r2SCAN predicts that LaPd4As2 [Cmmm] has a colour CIELAB (L*) of 75, a colour CIELAB (a*) of 3, a colour CIELAB (b*) of 0.00 and a colour CIELAB (C*) of 3. r2SCAN gives Hf5AlPb2 [I4/mcm] a colour CIELAB (L*) of 72, a colour CIELAB (a*) of 4, a colour CIELAB (b*) of -2 and a colour CIELAB (C*) of 5. r2SCAN gives SrMg4Au [Pmma] a colour CIELAB (L*) of 88, a colour CIELAB (a*) of -2, a colour CIELAB (b*) of -1 and a colour CIELAB (C*) of 2. r2SCAN predicts that Ti6Ta2Mo [P-3] has a colour CIELAB (L*) of 81, a colour CIELAB (a*) of 3, a colour CIELAB (b*) of 5 and a colour CIELAB (C*) of 5.